DFT (PBEsol) run on ScTiP2 [P4/mmm] finished: cell volume V = 65.63 Å³, number of formula units Z = 1
DFT (r2SCAN) run on TlCm3O6 [#36] finished: cell volume V = 614.4 Å³, number of atoms in the cell = 40, volume per atom = 15.36 Å³
DFT (r2SCAN) run on Zn7S3Se4 [#44] finished: cell volume V = 596.9 Å³, number of atoms in the cell = 28
r2SCAN+rVV10 run on Bi3AsSe2 [#15] finished: cell volume V (24 atoms) = 656.2 Å³
r2SCAN+rVV10 run on Mg4TeSe2S [#115] finished: cell volume V (8 atoms) = 214.0 Å³
DFT (r2SCAN) run on Zr3Ni4Sb2As2 [#121] finished: cell volume V = 412.9 Å³, number of atoms in the cell = 22
DFT (PBE) run on KNbF6 [Cmcm] finished: cell volume V = 880.3 Å³, number of formula units Z = 4
DFT (r2SCAN) run on Li5Mn4Sb4 [#99] finished: cell volume V = 269.5 Å³, number of formula units Z = 1, volume per atom = 20.73 Å³
DFT (PBEsol) run on Mn2Fe5Al [#139] finished: cell volume V (Z = 2) = 173.4 Å³
DFT (r2SCAN) run on Ag4MoO4 [I-4] finished: cell volume V (18 atoms) = 288.4 Å³, volume per atom = 16.02 Å³
r2SCAN+rVV10 run on Rb10K9In(N3)20 [#1] finished: cell volume V = 1352 Å³, number of formula units Z = 1, volume per atom = 16.90 Å³
PET-OMat-S (machine-learned potential) run on Ba2Mg4Cu2ZnCd [P4mm] finished: cell volume V = 521.4 Å³, number of atoms in the cell = 20
MACE-MPA-0 (machine-learned potential) run on GaAlSe3 [#8] finished: cell volume V = 462.4 Å³, number of atoms in the cell = 20
PBE+U run on Mg6MnCoO8 [#123] finished: cell volume V (Z = 1) = 158.1 Å³, volume per atom = 9.880 Å³
DFT (PBE) run on Cd2Hg3SeTe4 [Imm2] finished: cell volume V (20 atoms) = 688.4 Å³
MACE-MPA-0+D3(BJ) (machine-learned potential) run on Ga3AlN3P [#46] finished: cell volume V (Z = 4) = 420.2 Å³
DFT (r2SCAN) run on CrCo8 [#139] finished: cell volume V = 201.1 Å³, number of formula units Z = 2
SevenNet-0 (machine-learned potential) run on HfTi3O8 [C222] finished: cell volume V = 297.1 Å³, number of formula units Z = 2
vdW-DF-cx run on Hf3Ge2 [#127] finished: cell volume V = 183.6 Å³, number of formula units Z = 2
AM05 run on ZrTiCSe [#160] finished: cell volume V (hexagonal axes, Z = 3) = 173.2 Å³
DFT (LDA) run on GaTlF6 [#148] finished: cell volume V (hexagonal axes) = 297.9 Å³, number of formula units Z = 3
DFT (r2SCAN) run on HfNbFeSi2 [C2/m] finished: cell volume V (20 atoms) = 298.8 Å³
MACE-MPA-0 (machine-learned potential) run on YInAl2 [P4/mmm] finished: cell volume V (Z = 1) = 85.06 Å³
DFT (r2SCAN) run on BaMgCu2 [#166] finished: cell volume V (hexagonal axes, 12 atoms) = 298.1 Å³, volume per atom = 24.85 Å³